Task: estimate the PET-OMat-S (machine-learned potential) result for cubic DyAuPd<sub>4</sub> (F-43m) (remark: without LO-TO splitting).
Answer: highest Γ-point phonon frequency 290 cm^-1

Task: estimate the HISS result for cubic YLi<sub>4</sub>Ag (F-43m) (remark: without LO-TO splitting).
Answer: highest Γ-point phonon frequency 512 cm^-1

Task: estimate the r²SCAN result for cubic HgZn<sub>3</sub>Se<sub>4</sub> (P-43m) (remark: without LO-TO splitting).
Answer: highest Γ-point phonon frequency 206 cm^-1

Task: estimate the r²SCAN result for cubic Sr<sub>2</sub>Ta<sub>2</sub>O<sub>7</sub> (Fd-3m) (remark: without LO-TO splitting).
Answer: highest Γ-point phonon frequency 865 cm^-1